DFT results

When Cu2MnAlTe4 (space group I-42m) is calculated with r²SCAN+rVV10, the formation energy relative to the convex hull is 30 meV atom⁻¹, the cohesive energy Ec is 3.52 eV/atom, the total density of states (TDOS) at EF is 0.36 per eV per atom, the Sommerfeld parameter γ from the bare DOS at EF is 6.80 mJ/(mol K²), the theoretical density is 5.49 g/cm3 and the E_form (SOC) is -0.327 eV/atom.
When MgPt6Ga8 (space group R-3) is calculated with r²SCAN, the formation energy relative to the convex hull is 0.0 meV atom⁻¹, the cohesive energy Ec is 4.59 eV/atom, the total density of states (TDOS) at EF is 0.21 per eV per atom, the Sommerfeld parameter γ from the bare DOS at EF is 7.2 mJ/(mol K²), the theoretical density is 11.77 g/cm3 and the E_form (SOC) is -0.667 eV/atom.
We ran r²SCAN on Li2TiOsO6 (space group R3) and found that its formation energy relative to the convex hull is 37 meV atom⁻¹, its cohesive energy Ec is 5.43 eV/atom, its total density of states (TDOS) at EF is 0.29 per eV per atom, its Sommerfeld parameter γ from the bare DOS at EF is 6.7 mJ/(mol K²), its theoretical density is 5.90 g/cm3 and its E_form (SOC) is -2.133 eV/atom.
When TaPd2Zn (space group P4/mmm) is calculated with PBEsol+DMFT, the Sommerfeld coefficient γ is 3.944 mJ/(mol K²).